DFT results

Formula & Symmetry & Method & Superconducting transition temperature from anisotropic Eliashberg theory with the r2SCAN functional [K] \\
\hline
C40 TiSi2 & P6222 & anisotropic Eliashberg theory in r2SCAN & 0.1 \\